* YBaKSi2O7 (P21/c), Na at the Ba position: r2SCAN with HSE06 band edges (remark: further charges may be stable) transition level ε(−1/0) measured from the VBM 1.24 eV, transition level ε(−1/0) measured down from the CBM 5.25 eV
* ZnCu5P (P4/mmm): r2SCAN, for its lowest face specific surface energy 0.94 J m-2, work function 5.12 eV
* InY4Si3 (Pmm2): DFT-r2SCAN interband contribution to ε_2 at 3 eV 13, interband contribution to ε_2 at 5 eV 9.0
* GaY4PTe2 (P2/m): r2SCAN+rVV10 ħω_p (intraband, unscreened) 2.18 eV, minimum principal-axis bare plasma energy ħω_p,min 1.88 eV, lowest-energy plasmon 15.68 eV, α_s (opaque sample) 61 %, luminous transmittance of a 10 nm thick film 49 %, spectral extent of optical hyperbolicity 0.00 eV
* AuZn2 (Pnma): DFT-r2SCAN shear modulus of elasticity 32 GPa, E 86 GPa
* Imma SiB3(010) on R-3m RbHoO2(0001): r2SCAN+rVV10 work of separation (WoS) 0.429 J m-2, shortest interatomic distance across the interface 3.59 angstrom, interface dipole (ID) 3.29 eV
* ZnMg2Se2S (Cmc21), Mg-site vacancy, under the most favorable growth conditions for the defect: r2SCAN with HSE06 band edges formation energy for E_F in the middle of the band gap 1.57 eV
* ordered Mg0.2Cd0.8Te (R3m): r2SCAN+rVV10 K_0 42 GPa